{"formula": "amorphous SiN:H (83 at.% Si, 7 at.% N and 10 at.% H, 2.344 g/cc)", "xc": "r2SCAN+rVV10", "remark": "a learned potential made the glass", "300 K min. thermal conductivity (Cahill-Pohl) [W/m·K]": 1.1, "Cahill minimum lattice thermal conductivity κ_min at high temperature [W/m·K]": 1.3, "P-wave velocity VP [km/s]": 7.62, "transverse elastic wave velocity [km/s]": 4.29}
{"formula": "amorphous tin-tellurium-sulfur (9 at.% Sn, 74 at.% Te and 17 at.% S)", "xc": "r2SCAN+rVV10", "remark": "a learned potential made the glass; its conductivities tend to be high", "300 K min. thermal conductivity (Cahill-Pohl) [W/m·K]": 0.24, "Cahill minimum lattice thermal conductivity κ_min at high temperature [W/m·K]": 0.24, "P-wave velocity VP [km/s]": 2.19, "transverse elastic wave velocity [km/s]": 1.21}
{"formula": "amorphous Al₂₄Y₁₆O₆₀", "xc": "r2SCAN+rVV10", "remark": "a learned potential made the glass", "300 K min. thermal conductivity (Cahill-Pohl) [W/m·K]": 1.1, "Cahill minimum lattice thermal conductivity κ_min at high temperature [W/m·K]": 1.4, "P-wave velocity VP [km/s]": 6.38, "transverse elastic wave velocity [km/s]": 3.40}
{"formula": "amorphous germanium-arsenic-selenium (28 at.% Ge, 21 at.% As and 51 at.% Se)", "xc": "r2SCAN+rVV10", "remark": "a learned potential made the glass; its conductivities tend to be high", "300 K min. thermal conductivity (Cahill-Pohl) [W/m·K]": 0.31, "Cahill minimum lattice thermal conductivity κ_min at high temperature [W/m·K]": 0.32, "P-wave velocity VP [km/s]": 2.51, "transverse elastic wave velocity [km/s]": 1.40}
{"formula": "amorphous C51Si31H18 at 2.512 g/cm³", "xc": "r2SCAN+rVV10", "remark": "a learned potential made the glass", "300 K min. thermal conductivity (Cahill-Pohl) [W/m·K]": 1.7, "Cahill minimum lattice thermal conductivity κ_min at high temperature [W/m·K]": 2.7, "P-wave velocity VP [km/s]": 10.1, "transverse elastic wave velocity [km/s]": 6.18}
{"formula": "amorphous B₃C₂ (1.830 g/cc)", "xc": "r2SCAN+rVV10", "remark": "a learned potential made the glass", "300 K min. thermal conductivity (Cahill-Pohl) [W/m·K]": 1.7, "Cahill minimum lattice thermal conductivity κ_min at high temperature [W/m·K]": 2.9, "P-wave velocity VP [km/s]": 11.0, "transverse elastic wave velocity [km/s]": 6.62}
{"formula": "amorphous Zn₂₃.₁Ga₈.₈W₈O₆₀.₂", "xc": "r2SCAN+rVV10", "remark": "a learned potential made the glass", "300 K min. thermal conductivity (Cahill-Pohl) [W/m·K]": 0.76, "Cahill minimum lattice thermal conductivity κ_min at high temperature [W/m·K]": 0.82, "P-wave velocity VP [km/s]": 3.95, "transverse elastic wave velocity [km/s]": 2.11}
{"formula": "amorphous Ta₂₃.₁Ba₄Ge₃.₇O₆₉.₂", "xc": "r2SCAN+rVV10", "remark": "a learned potential made the glass", "300 K min. thermal conductivity (Cahill-Pohl) [W/m·K]": 0.70, "Cahill minimum lattice thermal conductivity κ_min at high temperature [W/m·K]": 0.74, "P-wave velocity VP [km/s]": 3.79, "transverse elastic wave velocity [km/s]": 2.04}
{"formula": "amorphous germanium-arsenic-tellurium-selenium (11 at.% Ge, 14 at.% As, 27 at.% Te and 48 at.% Se)", "xc": "r2SCAN+rVV10", "remark": "a learned potential made the glass; its conductivities tend to be high", "300 K min. thermal conductivity (Cahill-Pohl) [W/m·K]": 0.23, "Cahill minimum lattice thermal conductivity κ_min at high temperature [W/m·K]": 0.24, "P-wave velocity VP [km/s]": 2.07, "transverse elastic wave velocity [km/s]": 1.10}
{"formula": "amorphous Si₂₆.₈Zr₈.₉Al₄.₉O₂₀.₂N₃₉.₂", "xc": "r2SCAN+rVV10", "remark": "a learned potential made the glass", "300 K min. thermal conductivity (Cahill-Pohl) [W/m·K]": 1.3, "Cahill minimum lattice thermal conductivity κ_min at high temperature [W/m·K]": 1.7, "P-wave velocity VP [km/s]": 7.73, "transverse elastic wave velocity [km/s]": 4.32}
{"formula": "amorphous Al45Y24Si19Hf12 oxide", "xc": "r2SCAN+rVV10", "remark": "a learned potential made the glass", "300 K min. thermal conductivity (Cahill-Pohl) [W/m·K]": 1.1, "Cahill minimum lattice thermal conductivity κ_min at high temperature [W/m·K]": 1.3, "P-wave velocity VP [km/s]": 6.11, "transverse elastic wave velocity [km/s]": 3.29}
{"formula": "amorphous Si₂₄Al₁₆.₇O₃₁.₄N₂₇.₈", "xc": "r2SCAN+rVV10", "remark": "a learned potential made the glass", "300 K min. thermal conductivity (Cahill-Pohl) [W/m·K]": 1.5, "Cahill minimum lattice thermal conductivity κ_min at high temperature [W/m·K]": 2.0, "P-wave velocity VP [km/s]": 8.65, "transverse elastic wave velocity [km/s]": 4.90}